Simulation summary

We ran r2SCAN on Ca3Mg2Rh (space group C2/c) and found that its energy width ΔE of the hyperbolic window is 0.00 eV and its average interband dielectric loss factor ε″ over the 800–2500 nm band is 31.
We ran HSE06 on S incorporated on Ge or Si sites at the SiO₂/Si₀.₇₅Ge₀.₂₅(001) heterojunction interface (1.66·10¹⁴ at./cm²) (remark: another sort of site lies lower; energies inside the oxide are probably several eV too high; a lone dopant may differ; an idealized interface; this method failed its lab check) and found that its site energy when replacing germanium in the interior of Si₀.₇₅Ge₀.₂₅, with the main interface site taken as zero is 1.12 eV, its energy change on moving the impurity from the main interface site to the Si site in the second atomic layer of Si₀.₇₅Ge₀.₂₅ is 0.00 eV, its ΔE_site (O-substitutional, at interface, main interface site = 0) is -1.49 eV and its site energy when replacing silicon in the interior of SiO₂, with the main interface site taken as zero is 7.94 eV.
We ran r2SCAN on Au5 Pd6 Te1 (space group Immm) and found that its resistivity × MFP, worst axis is 20.3 ×10⁻¹⁶ Ω m².
When Y5NiIr4 (space group P4/mmm) is calculated with r2SCAN, the energy width ΔE of the hyperbolic window is 0.00 eV and the average interband dielectric loss factor ε″ over the 800–2500 nm band is 45.